Computed values

orthorhombic Bi₂TeO₅(100) on top of cubic Rb₂Se(110) by r2SCAN+rVV10 → work of separation 0.39 J/m2, minimum distance across the interface d_min 2.86 Å, dipole-induced potential shift at the interface 0.83 eV
ZrRb₂Br₆ [No. 225] by RS-DDH → computed direct band gap 5.032 eV
InAuNi₂ [No. 225] by r²SCAN → imaginary part of the interband dielectric function at 3 eV 14, imaginary part of the interband dielectric function at 5 eV 8.2
ordered CdTe₀.₅Se₀.₂₅S₀.₂₅ [No. 121], Vac_Cd by r2SCAN+rVV10 with HSE06 band edges (remark: further charges may be stable) → zero-phonon line (ZPL) for electron capture at q = -1 0.75 eV, reorganization energy for electron capture by the q = -1 defect 0.17 eV, avg. phonon energy (e⁻ capture at q = -1) 16 meV, lower-bound estimate of the Huang–Rhys parameter S for electron trapping in charge state -1 10.5, classical energy barrier to non-radiative electron capture by the defect in charge state -1 0.50 eV, photoluminescence peak energy for radiative recombination of a conduction-band electron with the defect in charge state -1 0.58 eV
CdI2-type silicon disulfide [No. 164] by HSE06+D3(BJ) → computed direct band gap 2.887 eV, median energy of optical transitions 7.481 eV
MgRu6Si5 [Immm] by r²SCAN → formation energy -0.63 eV atom⁻¹
C₁₀H₁₀MnN₄O₁₀ [No. 14] by r2SCAN+rVV10 → ΔE_hull 120 meV/atom, atomisation energy per atom 5.08 eV atom⁻¹, mass density 2.02 g/cm3
PaHTe₂ [No. 160] by r2SCAN+rVV10 → volume per atom 25.4 Å³/atom
NaUI4 [C2/m] by r2SCAN+rVV10 → magnetic moment 0.50 Bohr magnetons per atom
Al₂Zn₂N₂SO [No. 6] by HSE06 → computed energy gap 2.10 eV
Bi₃Sr [No. 221] by PBEsol + SOC → relative increase in electrical resistivity with temperature at room temperature 0.34 % per K, electrical resistivity at 77 K 11 μΩ·cm, 300 K resistivity of a 8 nm line along the most conductive of the three axes 64 μΩ·cm, current-weighted electron mean free path at room temperature 3.7 nm, Drude momentum relaxation time at room temperature 3.9 fs, carrier thermal conductivity at room temperature according to the Wiedemann–Franz law 15 W m⁻¹ K⁻¹
AuAgBaF₆ [No. 5] by r²SCAN → average net Bader charge per Ag atom 0.78 e, average net Bader charge per Ba atom 1.77 e, average net Bader charge per Au atom 1.42 e, average net Bader charge per F atom -0.66 e
Cu₂CsP [No. 141] by r²SCAN → computed direct band gap 1.381 eV
Pt₂Co [No. 141] by r²SCAN → unsigned on-site spin magnetic moment (Co, w/ SOC) 2.27 Bohr magnetons, unsigned on-site spin magnetic moment (Pt, w/ SOC) 0.35 Bohr magnetons, total spin magnetization with SOC 2.84 μB per formula unit
IrCo₃ [No. 187] by HSE06 (remark: doubtful: the cells may be in different spin or electronic states, so their differences needn't come from the stated change) → density of states within about 0.4 eV of the Fermi energy 0.401 states/eV per atom, spin polarization around the Fermi energy -21.85 %, highest spin moment of any atom 2.299 Bohr magnetons
Cs₃H₂F [No. 71] by r2SCAN+D3(BJ) → static dielectric constant κ 8.6
Ag₂CaS₂ [No. 164], in the unit cell of SrAg₂S₂ by PBEsol → computed direct band gap 0.665 eV
Bi₂CaS₃O [No. 8] by r²SCAN → average distance d_avg from O to the 3 nearest atoms 2.364 Å, average distance d_avg from S to the 3 nearest atoms 2.770 Å
SnInZr(001) surface [No. 63], 6.2-Å-thick slab by r2SCAN+SOC (remark: doubtful: it includes the strain energy of another functional's geometry) → surface energy σ 1.20 J/m2
amorphous Te-Ag (11 at.% Ag, balance Te) by r2SCAN+rVV10 (remark: a learned potential made the glass; this method failed its lab check; its conductivities tend to be low) → thermal conductivity (Allen-Feldman, 300 K) 0.164 W m⁻¹ K⁻¹, thermal diffusivity α at room temperature 0.135 mm²/s
InSe₃ [No. 1] by r2SCAN+rVV10 shifted to the HSE06 gap → n at 589 nm along the indicatrix axis 36° from the crystallographic c axis 2.86, n(589 nm, E nearly ⊥ ac) 3.49, refractive index at 589 nm in a direction 32° from the a axis 3.73
amorphous Nb₂O₅, Cl_O, averaged over sites by HSE06 (remark: this method missed its lab check; a learned potential made the glass) → E_vert(0→+1) referenced to the valence band maximum 2.59 eV, unrelaxed charge transition level, energy below E_CBM, 0 → +1 in the 0 geometry 1.72 eV, E_vert(-1→0) referenced to the valence band maximum 2.75 eV, unrelaxed charge transition level, energy below E_CBM, -1 → 0 in the -1 geometry 1.59 eV
Li3Pu3SnS8 [R-3m] by r²SCAN → N(EF) 0.22 per eV per atom
MnGeO₂ [No. 4] by r2SCAN+U+rVV10 shifted to the HSE06 gap → c-axis refractive index at 589 nm 2.31, real part of the refractive index for E ∥ b at 589 nm 2.40, refractive index for 589 nm light polarised parallel to the a-axis 2.99
Cr₂AgTbO₈ [No. 119] by r²SCAN (remark: 4f levels left out) → ΔE_hull 0.0 meV/atom, mass density 5.14 g/cm3
Ta₃MgCa₄N₈ [No. 166] by r²SCAN → average net Bader charge per Ca atom 1.40 e, average net Bader charge per Mg atom 1.72 e, average net Bader charge per Ta atom 2.49 e, average net Bader charge per N atom -1.85 e
RhMgSr₂O₆ [No. 148], S_O, on 1 of 18 sublattice sites by r²SCAN (remark: not the ground state) → density of states within about 0.4 eV of the Fermi energy 0.251 states/eV per atom, spin polarization around the Fermi energy -53.90 %, total magnetization of the cell 9 Bohr magnetons, highest spin moment of any atom 1.303 Bohr magnetons
Ru₂Ag₃NiIr [No. 8] by HSE06 → formation energy 0.44 eV atom⁻¹
Cu₃CaO₄ [No. 10] by r2SCAN+U → formation energy -1.41 eV atom⁻¹
Sn₄HgSe₈ [No. 166] by r2SCAN+rVV10 → computed energy gap 0.00 eV
ZnRb₂F₆ [No. 225] by r²SCAN → ΔE_hull 10 meV/atom, atomisation energy per atom 3.17 eV atom⁻¹, mass density 3.83 g/cm3
Ga₂PdF₆ [No. 225] by HSE06 → computed direct band gap 2.475 eV